Computed values

Compound; Symmetry; Functional; Result
Mo2WS6; #8; PET-OMat-S+D3(BJ) (machine-learned potential); unit cell volume (18 atoms) 315.5 Å³
GaPBr4Cl4; #115; r²SCAN+D4; "cell volume 299.4 Å³; number of atoms in the cell 10; volume per atom 29.94 Å³"
SnO2; #137; MACE-MPA-0 (machine-learned potential); volume of the conventional unit cell (6 atoms) 70.60 Å³
MoKCsOF5; #44; GGA-PBEsol; conventional cell volume (18 atoms) 348.2 Å³
Rh2BaSe4; #59; r²SCAN+rVV10; volume of the unit cell (28 atoms) 703.6 Å³
CoSrP; #129; r²SCAN+rVV10; unit-cell volume (Z = 2) 129.8 Å³
PdRh3V2; #65; r²SCAN; "unit cell volume (Z = 2) 164.3 Å³; volume per atom 13.69 Å³"
MnSn2Te2F2; #115; GGA-PBEsol; "conventional cell volume 156.6 Å³; number of atoms in the cell 7; volume per atom 22.38 Å³"
Mo3WS6Se2; #44; r²SCAN+D3(BJ); volume of the conventional unit cell (24 atoms) 445.3 Å³
TaNb2Se3; R32; MS-PBEl; "cell volume V (hexagonal axes) 314.9 Å³; number of atoms in the cell 18; volume per atom 17.50 Å³"
RbSc(SeO3)2; P63mc; GGA-PBEsol; "volume of the conventional unit cell 331.4 Å³; number of atoms in the cell 20"
InSeBr; #156; r²SCAN+D3(BJ); unit-cell volume (3 atoms) 85.00 Å³
L21-AlNi2Ti; -; GGA-PBEsol; unit cell volume (Z = 4) 197.8 Å³
ZrS2; #87; GGA-PBEsol; cell volume V (Z = 8) 631.4 Å³
FeLiO2; #166; GGA-PBEsol; "volume of the conventional unit cell (hexagonal axes) 95.05 Å³; number of formula units Z 3; volume per atom 7.921 Å³"
Al8RuCo3Ta2Ti2; #42; GGA-PBEsol; "conventional cell volume 936.6 Å³; number of formula units Z 4"
SrGa2TiO6; R32; SevenNet-l3i5 (machine-learned potential); "unit cell volume (hexagonal axes) 340.1 Å³; number of formula units Z 3; volume per atom 11.34 Å³"
BiRa2RbO5; #71; r²SCAN; "volume of the conventional unit cell 361.6 Å³; number of formula units Z 2; volume per atom 20.09 Å³"
Hf2CuGe; P4/mmm; MACE-MPA-0 (machine-learned potential); conventional cell volume (Z = 1) 69.18 Å³
monoclinic MnLiO2; -; GGA-PBE; "volume of the conventional unit cell 75.76 Å³; number of atoms in the cell 8; volume per atom 9.470 Å³"
Al7Sb5As2; #160; r²SCAN; volume of the unit cell (hexagonal axes, 42 atoms) 1159 Å³
Rh2ZnB; P21/m; PET-OMat-S (machine-learned potential); "unit cell volume 97.35 Å³; number of formula units Z 2"
perite BiPbO2Cl; -; optB88-vdW; "conventional cell volume 399.2 Å³; number of formula units Z 4"
ZrRhIn2; Cmcm; r²SCAN; "volume of the unit cell 321.1 Å³; number of atoms in the cell 16; volume per atom 20.07 Å³"